1. B1 F3 Mo2 O3 (R32): r²SCAN unit-cell volume (hexagonal axes) 303.8 Å³, number of formula units Z 3, volume per atom 11.25 Å³
2. C5 Nb6 O1 (C2/m): r²SCAN volume of the unit cell 272.2 Å³, number of formula units Z 2, volume per atom 11.34 Å³
3. Cs2PtH2 (I4/mmm): GGA-PBEsol unit-cell volume 249.2 Å³, number of atoms in the cell 10
4. CaZn2P2 (P-3m1): PBE+D3 cell volume 94.04 Å³, number of atoms in the cell 5
5. Gd6N (P-31m): r²SCAN unit cell volume 205.1 Å³, number of atoms in the cell 7
6. Al1 Pd6 Y1 (P4/mmm): r²SCAN volume of the unit cell 126.9 Å³, number of formula units Z 1
7. hexagonal-diamond Ge: SevenNet-l3i5 (machine-learned potential) cell volume V 95.57 Å³, number of atoms in the cell 4
8. Ge1 Li4 O4 (Cmcm): GGA-PBE cell volume (Z = 4) 355.2 Å³
9. Cu (I4/mmm): GFN1-xTB (tight binding) unit cell volume 28.25 Å³, number of atoms in the cell 2
10. Cu4 Ge4 Sc3 (Immm): r²SCAN unit cell volume 346.1 Å³, number of formula units Z 2
11. bromoform (CHBr3) (P63): rVV10 unit cell volume 231.9 Å³, number of formula units Z 2
12. Ba6 I1 S5 (C2/m): r²SCAN+rVV10 volume of the conventional unit cell 811.7 Å³, number of formula units Z 2, volume per atom 33.82 Å³
13. Si1 Ta2 (P63/mmc): GGA-PBEsol unit cell volume (6 atoms) 95.42 Å³, volume per atom 15.90 Å³
14. Al4 As3 Sb1 (P-4m2): PET-OMAD-S (machine-learned potential) volume of the conventional unit cell 194.8 Å³, number of formula units Z 1
15. Be2 Ga2 S5 (P-4): r²SCAN+rVV10 volume of the conventional unit cell (18 atoms) 325.6 Å³
16. Bi1 Sb2 Sc1 Se2 Te4 (Pm): SevenNet-0 (machine-learned potential) unit-cell volume (10 atoms) 323.9 Å³
17. La1 Mg2 Pd2 Si4 Y1 (C222): GGA-PBEsol unit cell volume 362.9 Å³, number of atoms in the cell 20
18. Pb2SnSe3 (P21/m): GGA-PBEsol unit-cell volume 332.4 Å³, number of formula units Z 2
19. Ca1 Co1 O1 S1 (Cmc21): r²SCAN unit cell volume (16 atoms) 266.7 Å³
20. RbOs2O6 (Fd-3m): r²SCAN cell volume 1034 Å³, number of atoms in the cell 72, volume per atom 14.36 Å³
21. 4Hb-TaSe2 (P63/mmc): PBE+D3(BJ) volume of the conventional unit cell 250.5 Å³, number of formula units Z 4
22. Mg2 Pb5 Se2 Te5 (R3m): r²SCAN cell volume V (hexagonal axes, 42 atoms) 1293 Å³
23. Pb1 U1 (P4/mmm): PET-OMat-S (machine-learned potential) (remark: doubtful: it relaxed to a cell whose proportions differ from the given one's by over 8%) unit cell volume 54.55 Å³, number of atoms in the cell 2
24. wurtzite ZnO: HSEsol unit cell volume (Z = 2) 46.27 Å³, volume per atom 11.57 Å³
25. L12 Pt3Ge (Pm-3m): r²SCAN conventional cell volume (Z = 1) 60.84 Å³
26. CdPdSn2O6 (Cmmm): r²SCAN+rVV10 cell volume V (Z = 2) 248.0 Å³
27. Co2 F6 Zn1 (P-31m): r²SCAN+U cell volume (9 atoms) 102.4 Å³
28. N2 Sc1 Y1 (Cm): PET-MAD-S 1.6+D3(BJ) (machine-learned potential) volume of the unit cell (Z = 8) 412.0 Å³
29. Mg2 Pb1 Tl1 (Fm-3m): r²SCAN unit cell volume 400.2 Å³, number of atoms in the cell 16, volume per atom 25.01 Å³
30. B2 Ta1 W1 (I-4m2): r²SCAN cell volume V 172.3 Å³, number of formula units Z 4
31. Cl9 Ga1 Hg4 Tl2 (P-1): HSEsol unit cell volume 1035 Å³, number of atoms in the cell 32
32. Li1 Rh1 Te2 (P-3m1): optB86b-vdW cell volume 85.39 Å³, number of atoms in the cell 4